First-principles data

AlGa2HgY [F222] was studied in PET-OMat-S (machine-learned potential), where its cell volume equals 411.7 Å³ and its number of formula units Z equals 4.